We ran DFT (PBEsol) on TaNbN2 (#51) (superlattice with 1/1 periodicity) and found that its formation enthalpy is -1.29 eV/atom.